Calculated properties

[r2SCAN] Rb2Au5In3 (C2/m): volume = 26.1 Å^3/atom
[AM05] VTaSi2P2 (P4mm, tetragonal): volume = 13.8 Å^3/atom
[r²SCAN+rVV10] Ra6TeS5 (C2/m, monoclinic): energy above the hull (EAH) = 25 meV/atom, crystal binding energy relative to isolated atoms = 4.54 eV atom⁻¹, density = 6.07 g/cm^3, formation energy with SOC = -2.214 eV atom⁻¹
[Boltzmann equation in the hybrid HSE06] V2Cu3O8 (P-1, triclinic): coherence (tunnelling) conductivity normalised to total κ_L at 300 K (HSE06 + BTE) = 4.55 %, mode-averaged phonon linewidth normalized by frequency at 300 K with the HSE06 hybrid functional = 1.9 %